crystal	symmetry	method	result
C16H22ORu	P-1	r2SCAN+rVV10	mean Bader effective charge Q_B of Ru 0.80 e; mean Bader effective charge Q_B of H 0.02 e; mean Bader effective charge Q_B of C 0.00 e; mean Bader effective charge Q_B of O -1.22 e
RuBr3F	P2/c	r2SCAN+rVV10	mean Bader effective charge Q_B of Ru 1.23 e; mean Bader effective charge Q_B of Br -0.20 e; mean Bader effective charge Q_B of F -0.65 e